DFT results

[r2SCAN meta-GGA] α-MoSi2 in I4/mmm, dilute Sb solute (remark: it replaces Si): heat of solution at saturation = 1.76 eV, change of volume = 9.4 Å³ per solute atom
[r2SCAN meta-GGA] Sr2IrO4 in I41/acd, dilute Al solute (remark: it replaces Ir): heat of solution at saturation = 0.09 eV, change of volume = -8.8 Å³ per solute atom
[r2SCAN meta-GGA] Ce₃In in Pm3̄m, isolated Nb solute atom (remark: it replaces Ce): heat of solution at saturation = 1.09 eV, change of volume = -32.3 Å³ per solute atom, solute moment = -1.2 μB
[r2SCAN meta-GGA] EuCo2As2 in I4/mmm, dilute Cr solute (remark: it replaces Co): heat of solution at saturation = 0.38 eV, change of volume = 4.7 Å³ per solute atom, solute moment = -2.9 μB
[r2SCAN meta-GGA] Mo₉Se₁₁ in P6₃/m, isolated Sn solute atom (remark: it replaces Se): heat of solution at saturation = 0.57 eV, change of volume = 1.6 Å³ per solute atom
[r2SCAN meta-GGA] TiS in P6̄m2, isolated Sb solute atom (remark: it replaces S): heat of solution at saturation = 1.63 eV, change of volume = 13.5 Å³ per solute atom
[r2SCAN meta-GGA] Ti2Ge3Si in C2221, dilute P solute (remark: it replaces Si): heat of solution at saturation = 0.59 eV, change of volume = -1.1 Å³ per solute atom
[r2SCAN meta-GGA] Hf₂Ga in I4/mcm, isolated Sc solute atom (remark: it replaces Hf): heat of solution at saturation = 0.48 eV, change of volume = 2.1 Å³ per solute atom
[r2SCAN meta-GGA] Co₂Al₉ in P2₁/c, isolated Cu solute atom (remark: it replaces Co): heat of solution at saturation = 0.28 eV, change of volume = 3.2 Å³ per solute atom
[r2SCAN meta-GGA] Ti₄Ge₃Si in P2₁/m, isolated Co solute atom (remark: it replaces Ge): heat of solution at saturation = 1.62 eV, change of volume = -2.5 Å³ per solute atom, solute moment = 0.9 μB
[r2SCAN meta-GGA] Ru₂B₃ in P6₃/mmc, dilute Zr(Ru): heat of solution at saturation = 3.53 eV, change of volume = 7.9 Å³ per solute atom
[r2SCAN meta-GGA] Mn3Pd5 in Cmmm, dilute Mg solute (remark: it replaces Mn): heat of solution at saturation = 0.07 eV, change of volume = 1.5 Å³ per solute atom
[r2SCAN meta-GGA] rock-salt VN, isolated Ru solute atom (remark: it replaces V): heat of solution at saturation = 2.66 eV, change of volume = 2.5 Å³ per solute atom, solute moment = 0.1 μB
[r2SCAN meta-GGA] G-phase MnAl₁₂, isolated Co solute atom (remark: it replaces Mn): heat of solution at saturation = 0.71 eV, change of volume = -4.9 Å³ per solute atom, solute moment = 0.6 μB
[r2SCAN meta-GGA] Mo₂N in I4₁/amd, isolated As solute atom (remark: it replaces Mo): heat of solution at saturation = 2.39 eV, change of volume = 6.6 Å³ per solute atom
[r2SCAN meta-GGA] MoN in P63/mmc, dilute W solute (remark: it replaces Mo): heat of solution at saturation = 0.18 eV, change of volume = 0.3 Å³ per solute atom
[r2SCAN meta-GGA] NbNiP in Pnma, dilute Sn solute (remark: it replaces P): heat of solution at saturation = 1.61 eV, change of volume = 11.4 Å³ per solute atom
[r2SCAN meta-GGA] LaRu4Sb12 in Im-3, dilute Pd solute (remark: it replaces Ru): heat of solution at saturation = -0.69 eV, change of volume = 3.5 Å³ per solute atom
[r2SCAN meta-GGA] Pd₂Si in P6̄2m, isolated Mn solute atom (remark: it replaces Pd): heat of solution at saturation = 0.03 eV, change of volume = 1.4 Å³ per solute atom, solute moment = 4.0 μB
[r2SCAN meta-GGA] Hf₂C in Fd3̄m, isolated Al solute atom (remark: it replaces Hf): heat of solution at saturation = 2.91 eV, change of volume = -5.1 Å³ per solute atom
[r2SCAN meta-GGA] Ba₂Nb₅O₉ in P4/mmm, isolated La solute atom (remark: it replaces Ba): heat of solution at saturation = 0.83 eV, change of volume = -3.1 Å³ per solute atom
[r2SCAN meta-GGA] Mn2Co2Al7 in C2/m, dilute Cu solute (remark: it replaces Co): heat of solution at saturation = -0.24 eV, change of volume = 1.7 Å³ per solute atom
[r2SCAN meta-GGA] FeB-type TiSi, isolated Zr solute atom (remark: it replaces Ti): heat of solution at saturation = 0.33 eV, change of volume = 6.5 Å³ per solute atom
[r2SCAN meta-GGA] Pd8Te in I4/mmm, dilute Si solute (remark: it replaces Te): heat of solution at saturation = 0.72 eV, change of volume = -4.6 Å³ per solute atom